Task: estimate the optB86b-vdW result for InScZnO4 (R3m, rhombohedral).
Answer: direction-averaged hole mass mh (harmonic mean) 1.965 m_0

Task: estimate the PBEsol result for ordered Hf0.25Ti0.75O2 (Immm, orthorhombic) (+1.6% [100] uniaxial strain, lateral dimensions fixed).
Answer: direction-averaged hole mass mh (harmonic mean) 2.212 m_0, strain energy 4.136 meV per atom and applied uniaxial stress (σ > 0 for tension) 7.507 GPa

Task: estimate the r2SCAN+SOC result for ordered Cs0.4Na0.6H (C2/m, monoclinic) (remark: doubtful).
Answer: direction-averaged hole mass mh (harmonic mean) 1.599 m_0

Task: estimate the MVS result for Pb6SSe4Te (P3m1) (remark: doubtful).
Answer: direction-averaged hole mass mh (harmonic mean) 0.121 m_0

Q: What does GFN1-xTB (tight binding) give for Cu2ZnI4 (P-42m, tetragonal)?
A: The direction-averaged hole mass mh (harmonic mean) is 1.044 m_0, the VRH shear modulus G is 12.41 GPa, the Young's modulus E in the Hill approximation is 31.89 GPa, the C11 is 34.61 GPa and the C12 is 18.91 GPa.

Q: What does r2SCAN+rVV10 give for LiPbBr3 (P21/m, monoclinic)?
A: The direction-averaged hole mass mh (harmonic mean) is 2.218 m_0.

Task: estimate the OFR2 result for MgCdZnHgSe4 (Pmm2) (1 + 1 superlattice).
Answer: direction-averaged hole mass mh (harmonic mean) 0.243 m_0

Task: estimate the r2SCAN result for ScIn3O6 (Pmn21) (remark: doubtful).
Answer: direction-averaged hole mass mh (harmonic mean) 4.454 m_0

Q: What does GFN1-xTB (tight binding) give for ordered Sn0.125Si0.875C (R3m, rhombohedral) ((0001) in-plane biaxial strain of -1%)?
A: The direction-averaged hole mass mh (harmonic mean) is 1.334 m_0.

Task: estimate the PBEsol result for AgCuCdSiSe4 (I-4, tetragonal) (remark: doubtful: the gap is so narrow that the bands may be inverted).
Answer: direction-averaged hole mass mh (harmonic mean) 0.131 m_0

Q: What does PBEsol+D3(BJ) give for CsLiCdSe2 (I-4m2, tetragonal)?
A: The direction-averaged hole mass mh (harmonic mean) is 0.430 m_0.

Task: estimate the PBEsol result for Al7NP6 (I-4m2, tetragonal).
Answer: direction-averaged hole mass mh (harmonic mean) 0.371 m_0

Task: estimate the r2SCAN result for Na5AuBr4 (C2/m, monoclinic).
Answer: direction-averaged hole mass mh (harmonic mean) 1.442 m_0

Task: estimate the r2SCAN result for SrCaZnBiAs (Cmc21, orthorhombic).
Answer: direction-averaged hole mass mh (harmonic mean) 0.133 m_0, Γ-point frequency of the computational cell's topmost phonon branch 243.7 cm⁻¹ and mixing enthalpy with respect to Cmc21 SrCaZnAs2 and Cmc21 SrCaZnBi2 0.716 meV per atom

Q: What does r2SCAN give for NaCd2GaO4 (I-42m, tetragonal)?
A: The direction-averaged hole mass mh (harmonic mean) is 0.689 m_0.

Q: What does AM05 give for Tl2ZnSnSe4 (I-42m, tetragonal)?
A: The direction-averaged hole mass mh (harmonic mean) is 0.467 m_0.

Q: What does HISS give for C2H5N3O3 (Cc, monoclinic) (under an applied pressure of 4 GPa) (remark: doubtful)?
A: The direction-averaged hole mass mh (harmonic mean) is 3.526 m_0.

Task: estimate the mBEEF result for ordered Sr0.25Ca0.75S (P4/mmm, tetragonal).
Answer: direction-averaged hole mass mh (harmonic mean) 0.607 m_0

Task: estimate the LDA result for BeMgSn2P4 (I-42m).
Answer: direction-averaged hole mass mh (harmonic mean) 0.198 m_0

Task: estimate the PBEsol result for SnGeSi2O8 (P3).
Answer: direction-averaged hole mass mh (harmonic mean) 2.517 m_0

Task: estimate the vdW-DF2 result for YHTe2 (P21/m).
Answer: direction-averaged hole mass mh (harmonic mean) 0.401 m_0 and Γ-point frequency of the computational cell's topmost phonon branch 1977 cm⁻¹

Q: What does r2SCAN give for Sc3BiO7 (Cmcm, orthorhombic) (fixed Y3BiO7 cell) (remark: doubtful)?
A: The direction-averaged hole mass mh (harmonic mean) is 1.588 m_0.

Q: What does PBEsol give for Cd3STe2 (Imm2, orthorhombic) ((001) in-plane biaxial strain of -3%) (remark: doubtful)?
A: The direction-averaged hole mass mh (harmonic mean) is 0.135 m_0.

Task: estimate the SOGGA result for CuBSSe (I212121, orthorhombic).
Answer: direction-averaged hole mass mh (harmonic mean) 0.650 m_0

Q: What does optB88-vdW give for 2H-zinc monoselenide (-2.25% axial strain in the [1-100] direction)?
A: The direction-averaged hole mass mh (harmonic mean) is 0.243 m_0, the strain energy is 2.625 meV per atom and the applied uniaxial stress (σ > 0 for tension) is -1.585 GPa.
Measurements on unstrained ZnSe (phase not stated) find a hole mass of 0.6 m_e (300 K, zincblende and wurtzite not distinguished).

Q: What does r2SCAN+D3(BJ) give for Mg3PbSe4 (I-42m, tetragonal)?
A: The direction-averaged hole mass mh (harmonic mean) is 0.928 m_0.

Task: estimate the r2SCAN result for Na2HgSiSe3Te (Cm, monoclinic).
Answer: direction-averaged hole mass mh (harmonic mean) 0.852 m_0

Q: What does r2SCAN give for KSnSe3 (P-1, triclinic)?
A: The direction-averaged hole mass mh (harmonic mean) is 1.225 m_0 and the Γ-point frequency of the computational cell's topmost phonon branch is 245.9 cm⁻¹.

Task: estimate the PBEsol result for AlB4N5 (I-4, tetragonal) (-3% axial strain in the [001] direction).
Answer: direction-averaged hole mass mh (harmonic mean) 0.612 m_0, strain energy 9.746 meV per atom and applied uniaxial stress (σ > 0 for tension) -15.04 GPa

Task: estimate the r2SCAN+D3(BJ)-ATM result for K2CdSiO4 (I-4, tetragonal).
Answer: direction-averaged hole mass mh (harmonic mean) 4.159 m_0

Q: What does r2SCAN+D3(BJ) give for Al2Sn4O11 (P-1, triclinic) (remark: doubtful)?
A: The direction-averaged hole mass mh (harmonic mean) is 3.924 m_0.

Task: estimate the r2SCAN+D3(BJ) result for ScSbO4 (P21/c, monoclinic).
Answer: direction-averaged hole mass mh (harmonic mean) 1.831 m_0